DFT results

crystal & space group & functional & result \\
\hline
C & Fd-3m & r²SCAN & unit-cell volume (8 atoms) 45.12 Å³; volume per atom 5.640 Å³ \\
CaMgO$_{8}$Te$_{2}$ & No. 164 & MACE-MPA-0+D3(BJ) (machine-learned potential) & unit cell volume (Z = 1) 187.2 Å³; volume per atom 15.60 Å³ \\
WRh2Pd4 & C2/m & r²SCAN & volume of the conventional unit cell 203.8 Å³; number of formula units Z 2 \\
Pd$_{6}$YZr & No. 123 & r²SCAN & cell volume V 132.3 Å³; number of formula units Z 1 \\
As$_{2}$GaIn$_{5}$Sb$_{4}$ & No. 5 & HSE & unit-cell volume 760.7 Å³; number of formula units Z 2 \\
Zn2SeTe & P3m1 & Stillinger-Weber (force field) & unit cell volume 102.6 Å³; number of atoms in the cell 4; volume per atom 25.64 Å³ \\
Al$_{2}$GaInN$_{4}$ & No. 121 & PET-OMAD-S+D3(BJ) (machine-learned potential) & volume of the unit cell 185.8 Å³; number of formula units Z 2 \\
TiRh7 & Fm-3m & HSEsol & volume of the conventional unit cell (Z = 4) 425.3 Å³; volume per atom 13.29 Å³ \\
AsGaIn$_{2}$P$_{2}$ & No. 5 & PET-OMAD-S+D3(BJ) (machine-learned potential) & unit cell volume 567.9 Å³; number of formula units Z 4 \\
sulfospurrite (Ca$_{5}$O$_{12}$SSi$_{2}$) & - & r²SCAN & conventional cell volume 1067 Å³; number of formula units Z 4 \\
PX-phase O$_{3}$PbTi & - & r²SCAN & conventional cell volume 588.4 Å³; number of formula units Z 8; volume per atom 14.71 Å³ \\
Cs$_{2}$F$_{6}$Sn & No. 164 & HSE & cell volume V (Z = 1) 181.7 Å³; volume per atom 20.19 Å³ \\
Cu$_{3}$GeY & No. 99 & rev-vdW-DF2 & volume of the unit cell 83.05 Å³; number of formula units Z 1; volume per atom 16.61 Å³ \\
As$_{3}$Be$_{3}$LiNa$_{2}$ & No. 160 & r2SCAN+rVV10 & volume of the unit cell (hexagonal axes) 487.4 Å³; number of formula units Z 3 \\
BaPt & No. 194 & PET-OMat-S (machine-learned potential) & cell volume (4 atoms) 126.4 Å³; volume per atom 31.59 Å³ \\
Ir$_{3}$Y$_{2}$Zn & No. 166 & AM05 & conventional cell volume (hexagonal axes, Z = 3) 311.8 Å³; volume per atom 17.32 Å³ \\